DFT results

Formula  Symmetry  System  Theory  Valence-band DOS mass m*$_{DOS}$ based on HSE06 band energies [m_e]
trigonal NaLi$_{2}$H$_{3}$  P$\bar{3}$m1  carriers: holes  PBEsol, with HSE06's band energies  9.01